{"compound": "2H-SnS2", "space_group": "P-3m1", "system": "sheet, 3 layers", "method": "HSE03", "calculated smallest direct gap [eV]": 2.362, "experiment": "bulk SnS2 (CdI2 type, P-3m1): smallest direct gap = 2.88 eV (single crystal, forbidden direct transitions, optical absorption)"}
{"compound": "Rb₄KNaAu₂O₂", "space_group": "P4/mmm", "system": "periodic 2/2 multilayer", "method": "SevenNet-l3i5 (machine-learned potential)", "formation energy [eV/atom]": -0.74}